Computed values

Task: estimate the r2SCAN+rVV10 result for Cs2HgCl2F2 (space group I4/mmm).
Answer: cell volume per atom 26.8 Å³ per atom

Q: What does HSE give for Ni2HfTe3 (space group P2_1/m)?
A: The magnitude of the largest Ni magnetic moment within atomic spheres is 0.93 μ_B.

Q: What does r2SCAN + SOC give for VMn4Ni15 (space group P4/mmm)?
A: The V orbital moment for magnetization along the c axis is -0.004 μ_B and the vanadium orbital moment m_orb for S ∥ a is -0.002 μ_B.

Q: What does GFN1-xTB (tight binding) give for ordered In0.2Ga0.8As0.4P0.6 (space group R3m)?
A: The elastic stiffness constant C44 is 30.13 GPa, the Poisson's ratio (Hill) is 0.283, the theoretical Vickers hardness (H_v, empirical model) is 5.073 GPa, the longitudinal sound velocity v_l (polycrystalline) is 4.956 km/s, the polycrystalline shear wave velocity is 2.725 km/s and the Debye temperature from elastic constants is 316.3 K.

Task: estimate the r2SCAN+U result for LiCoPO4 (space group C2/c).
Answer: n(Co 3d) per atom summed over filled states 7.2, mean energy of the filled cobalt 3d states measured from the valence band edge -2.47 eV, n(P 3p) per atom summed over filled states 1.1, mean energy of the filled phosphorus 3p states measured from the valence band edge -5.99 eV, n(O 2p) per atom summed over filled states 5.1 and mean energy of the filled oxygen 2p states measured from the valence band edge -3.73 eV

Q: What does r2SCAN+D3(BJ) give for NdHI2 (space group P63/mmc) (on the lattice of LaHI2)?
A: The magnetic moment is 0.75 Bohr magnetons per atom.

Task: estimate the r2SCAN+rVV10 result for NbCoCu4 (space group F-43m) ((001)-plane biaxial strain: +1.5%).
Answer: cell volume per atom 12.3 Å³ per atom

Q: What does r2SCAN+rVV10 give for TlPb2Cl5 (space group P2_1/c)?
A: The per-axis rms displacement of Tl atoms from equilibrium at 298 K is 0.180 angstrom, the per-axis rms displacement of Pb atoms from equilibrium at 298 K is 0.138 angstrom and the per-axis rms displacement of Cl atoms from equilibrium at 298 K is 0.146 angstrom.

Task: estimate the r2SCAN+U result for Ba2CuUO6 (space group I4/mmm).
Answer: mean atomic spin moment of copper including its induced spin density 1 μ_B

Task: estimate the r2SCAN + SOC result for electrons in KNO2 (space group Cm) (remark: The electrons are so heavy that they may hop rather than move in bands, which the calculation assumes).
Answer: largest ratio of power factor to scattering time at 300 K 12 ×10¹⁰ W/(m K² s), largest ratio of power factor to scattering time at 600 K 11 ×10¹⁰ W/(m K² s) and largest ratio of power factor to scattering time at 900 K 8.9 ×10¹⁰ W/(m K² s)

Task: estimate the DFT-LDA result for H_i (q = 0) in ordered Cd0.8Zn0.2S0.6Se0.4 (space group Cm) (30-atom host supercell, chemical potentials taken from the elemental phases) (remark: doubtful: it includes the strain energy of another functional's geometry).
Answer: defect formation enthalpy ΔH_f 1.26 eV

Q: What does HSE06 + SOC give for holes in PMCA Cu2ZnSnS4?
A: The peak thermoelectric power factor per relaxation time at 300 K for a thermopower magnitude of 100 μV/K or more is 15 ×10¹⁰ W/(m K² s).

Task: estimate the r2SCAN+rVV10 result for a NaCl-type ThGe (100)/tetragonal BiOI (001) junction.
Answer: shortest film–substrate distance 3.34 angstrom

Task: estimate the r²SCAN result for Y10PtIn3 (space group P63/mmc).
Answer: n(Y 4d) per atom summed over filled states 2.0, occupied Y 4d band centre relative to E_F -1.37 eV, n(Pt 5d) per atom summed over filled states 8.9, occupied Pt 5d band centre relative to E_F -3.99 eV, n(In 5s) per atom summed over filled states 1.2 and occupied In 5s band centre relative to E_F -5.78 eV

Q: What does revTPSS give for distorted rutile MoO2?
A: The formation energy is -1.89 eV/atom.
In experiments on it, the formation enthalpy is -587.9 kJ/mol, or -2.031 eV/atom (monoclinic, 298 K).

Q: What does DFT-LDA give for ZnMn2TiO6 (space group R3) (remark: doubtful: it includes the strain energy of another functional's geometry)?
A: The formation energy is -2.47 eV/atom.